Calculated properties

Bi1 Mg1 Sb1 Sr2 [Cmc2_1] was studied in HSE06 with spin–orbit coupling, where its intrinsic carrier density at 600 K equals 6e+15 per cm³ and its intrinsic carrier density at 900 K equals 2.1e+17 per cm³.
vacancy-ordered double perovskite Rb2PtI6 was studied in HSE06 with spin–orbit coupling, where its intrinsic carrier density at 600 K equals 1.4e+16 per cm³ and its intrinsic carrier density at 900 K equals 5.8e+17 per cm³.
YCu2ScO2Se2 [P4mm] was studied in r2SCAN with spin–orbit coupling (remark: The undoped crystal's own electrons and holes change the coefficient by 10 μV/K or more up to 10¹⁸ per cm³ at 900 K, and the second set's often at heavier doping and lower temperature too. Those values hang on the gap, and on giving electrons and holes the same relaxation time. r2SCAN usually makes a gap too narrow. HSE06 gives these bands a gap of 2.10 eV), where its intrinsic carrier density at 600 K equals 5.2e+14 per cm³ and its intrinsic carrier density at 900 K equals 7.9e+16 per cm³.
Within r2SCAN with spin–orbit coupling, Ba1 F1 Sc1 Se2 [P4/mmm] is found to have an intrinsic carrier density at 600 K of 1.3e+14 per cm³ and an intrinsic carrier density at 900 K of 1.8e+16 per cm³.
HgZnTe2 [Cm] was studied in r2SCAN with spin–orbit coupling (remark: The undoped crystal's own electrons and holes change the coefficient by 10 μV/K or more up to 10¹⁸ per cm³ at 600 K and up to 10¹⁹ at 900 K, and the second set's often at heavier doping and lower temperature too. Those values, of which some even have their sign reversed, hang on the gap, and on giving electrons and holes the same relaxation time. r2SCAN usually makes a gap too narrow. HSE06 gives these bands a gap of 0.72 eV), where its intrinsic carrier density at room temperature equals 2.5e+15 per cm³, its intrinsic carrier density at 600 K equals 2e+17 per cm³ and its intrinsic carrier density at 900 K equals 1.2e+18 per cm³.
Ge1 O4 Ti1 [Cmmm] was studied in r2SCAN with spin–orbit coupling, where its intrinsic carrier density at 900 K equals 2.8e+15 per cm³.
Fe1 P4 Ru1 [P2/m] was studied in r2SCAN with spin–orbit coupling (remark: The undoped crystal's own electrons and holes change the coefficient by 10 μV/K or more up to 10¹⁹ per cm³ at 600 K and up to 10²⁰ at 900 K, and the second set's often at heavier doping and lower temperature too. Those values hang on the gap, and on giving electrons and holes the same relaxation time. r2SCAN usually makes a gap too narrow. HSE06 gives these bands a gap of 1.11 eV), where its intrinsic carrier density at room temperature equals 5e+15 per cm³, its intrinsic carrier density at 600 K equals 2.3e+18 per cm³ and its intrinsic carrier density at 900 K equals 2.5e+19 per cm³.
Se2 Te1 [R-3m] was studied in HSE06 with spin–orbit coupling, where its intrinsic carrier density at room temperature equals 4.7e+16 per cm³, its intrinsic carrier density at 600 K equals 1.7e+18 per cm³ and its intrinsic carrier density at 900 K equals 8.3e+18 per cm³.
B6 Th1 [Pm-3m] was studied in r2SCAN with spin–orbit coupling (remark: The undoped crystal's own electrons and holes change the coefficient by 10 μV/K or more up to 10²¹ per cm³ at 300 K, up to 10²¹ at 600 K and up to 10²¹ at 900 K, and the second set's often at heavier doping and lower temperature too. Those values, of which some even have their sign reversed, hang on the overlap, and on giving electrons and holes the same relaxation time. r2SCAN can close a real gap), where its intrinsic carrier density at room temperature equals 6.2e+21 per cm³, its intrinsic carrier density at 600 K equals 6.2e+21 per cm³ and its intrinsic carrier density at 900 K equals 6.3e+21 per cm³.
Within HSE06 with spin–orbit coupling, CaSn4Te5 [I4/mmm] is found to have an intrinsic carrier density at room temperature of 6.8e+15 per cm³, an intrinsic carrier density at 600 K of 6.1e+17 per cm³ and an intrinsic carrier density at 900 K of 4.5e+18 per cm³.
Ge1 Se1 [R-3m] was studied in r2SCAN with spin–orbit coupling (remark: The undoped crystal's own electrons and holes change the coefficient by 10 μV/K or more up to 10¹⁹ per cm³ at 300 K, up to 10²⁰ at 600 K and up to 10²⁰ at 900 K, and the second set's often at heavier doping and lower temperature too. Those values, of which some even have their sign reversed, hang on the gap, and on giving electrons and holes the same relaxation time. r2SCAN usually makes a gap too narrow. HSE06 gives these bands a gap of 0.23 eV), where its intrinsic carrier density at room temperature equals 2.7e+18 per cm³, its intrinsic carrier density at 600 K equals 1.9e+19 per cm³ and its intrinsic carrier density at 900 K equals 4.7e+19 per cm³.
ErPtSb [F-43m] was studied in r2SCAN with spin–orbit coupling (remark: The undoped crystal's own electrons and holes change the coefficient by 10 μV/K or more up to 10¹⁸ per cm³ at 300 K, up to 10¹⁹ at 600 K and up to 10¹⁹ at 900 K, and the second set's often at heavier doping and lower temperature too. Those values hang on the gap, and on giving electrons and holes the same relaxation time. In the DFT code and without spin-orbit coupling, HSE06 gives these bands a gap of 0.67 eV), where its intrinsic carrier density at room temperature equals 8.9e+16 per cm³, its intrinsic carrier density at 600 K equals 1.2e+18 per cm³ and its intrinsic carrier density at 900 K equals 7.3e+18 per cm³.
Within HSE, As2 Ni1 Tm2 [P6_3/mmc] is found to have an intrinsic carrier density at room temperature of 6.4e+20 per cm³, an intrinsic carrier density at 600 K of 7e+20 per cm³ and an intrinsic carrier density at 900 K of 7.8e+20 per cm³.
Within r2SCAN with spin–orbit coupling, Cd2 Se1 Te1 [P-4m2] (remark: The undoped crystal's own electrons and holes change the coefficient by 10 μV/K or more up to 10¹⁸ per cm³ at 900 K, and the second set's often at heavier doping and lower temperature too. Those values hang on the gap, and on giving electrons and holes the same relaxation time. r2SCAN usually makes a gap too narrow. HSE06 gives these bands a gap of 1.11 eV) is found to have an intrinsic carrier density at 600 K of 6.4e+15 per cm³ and an intrinsic carrier density at 900 K of 1.6e+17 per cm³.
CdGa4P4S [R3m] was studied in r2SCAN with spin–orbit coupling, where its intrinsic carrier density at 900 K equals 9.1e+14 per cm³.
Ag2 Ba1 S2 Se2 Si1 [C2] was studied in HSE06 with spin–orbit coupling, where its intrinsic carrier density at 900 K equals 9.9e+14 per cm³.
Within HSE06 with spin–orbit coupling, half-Heusler LaPdBi is found to have an intrinsic carrier density at room temperature of 2.4e+17 per cm³, an intrinsic carrier density at 600 K of 5.8e+18 per cm³ and an intrinsic carrier density at 900 K of 2.1e+19 per cm³.
Within r2SCAN with spin–orbit coupling, In4 S8 Sn1 [R3m] (remark: The undoped crystal's own electrons and holes change the coefficient by 10 μV/K or more up to 10¹⁸ per cm³ at 600 K and up to 10¹⁹ at 900 K, and the second set's often at heavier doping and lower temperature too. Those values, of which some even have their sign reversed, hang on the gap, and on giving electrons and holes the same relaxation time. r2SCAN usually makes a gap too narrow. HSE06 gives these bands a gap of 1.26 eV) is found to have an intrinsic carrier density at 600 K of 5.7e+16 per cm³ and an intrinsic carrier density at 900 K of 1.2e+18 per cm³.
Within HSE06 with spin–orbit coupling, Ag2HgSiSe3S [Cm] is found to have an intrinsic carrier density at 600 K of 2.1e+14 per cm³ and an intrinsic carrier density at 900 K of 2.3e+16 per cm³.
Within HSE06 with spin–orbit coupling, Ti3Ni4Sb4 [I-42m] is found to have an intrinsic carrier density at 600 K of 7.3e+16 per cm³ and an intrinsic carrier density at 900 K of 2.1e+18 per cm³.
Within HSE06 with spin–orbit coupling, InP3 [R-3m] is found to have an intrinsic carrier density at room temperature of 2.5e+20 per cm³, an intrinsic carrier density at 600 K of 2.7e+20 per cm³ and an intrinsic carrier density at 900 K of 3e+20 per cm³.
Within HSE06 with spin–orbit coupling, Cd1 In2 Se4 [I-42m] is found to have an intrinsic carrier density at 900 K of 1.5e+15 per cm³.
Sr5Sb3F [I4/mcm] was studied in HSE06 with spin–orbit coupling, where its intrinsic carrier density at 600 K equals 2.9e+15 per cm³ and its intrinsic carrier density at 900 K equals 1.5e+17 per cm³.
Within HSE, Ho1 P1 [Fm-3m] is found to have an intrinsic carrier density at room temperature of 2.4e+20 per cm³, an intrinsic carrier density at 600 K of 2.5e+20 per cm³ and an intrinsic carrier density at 900 K of 2.7e+20 per cm³.